Simulation summary

| compound | symmetry | theory | result |
|---|---|---|---|
| germanium difluoride (GeF2) | #19 | rev-vdW-DF2 | cell volume 189.0 Å³; number of formula units Z 4; volume per atom 15.75 Å³ |
| MoRu | P-3m1 | SevenNet-l3i5 (machine-learned potential) | volume of the conventional unit cell (Z = 4) 121.9 Å³ |
| Rh2ScLuTe2 | #115 | DFT-PBEsol | cell volume (Z = 1) 125.1 Å³ |
| B8O | #8 | DFT-r2SCAN | unit cell volume (Z = 6) 398.0 Å³; volume per atom 7.370 Å³ |
| BiMg2I | #122 | r2SCAN+rVV10 | cell volume 588.0 Å³; number of atoms in the cell 16 |
| FeCrV2 | #225 | DFT-r2SCAN | conventional cell volume (16 atoms) 188.1 Å³ |
| Pb3GeO5 | #4 | DFT-r2SCAN | unit cell volume 310.3 Å³; number of atoms in the cell 18 |
| Y4B | #63 | DFT-r2SCAN | volume of the unit cell 1097 Å³; number of atoms in the cell 40; volume per atom 27.43 Å³ |